{"formula": "ordered Hg₀.₅Cd₀.₅Te", "sg": "R3m, no. 160", "xc": "r2SCAN+SOC", "r2SCAN gap with the coupling [eV]": 0.00}
{"formula": "Rh2Te2IBr", "sg": "Cm", "xc": "r2SCAN+SOC", "r2SCAN gap with the coupling [eV]": 0.55}
{"formula": "AgBiW₂O₈ (silver bismuth tungstate)", "sg": "I4̄, no. 82", "xc": "r2SCAN+SOC", "r2SCAN gap with the coupling [eV]": 2.13}
{"formula": "GaBF₄", "sg": "Pnma, no. 62", "xc": "r2SCAN+SOC", "r2SCAN gap with the coupling [eV]": 5.35}